Calculated properties

HSE06 run on GdCuZn2Cr8S16 (R3m) finished: computed band-gap energy = 2.09 eV
HSE06 run on Hf₂ZrC₂N (P3m1, No. 156), (112̄0) face, 8.1 Å film finished: computed band-gap energy = 0.00 eV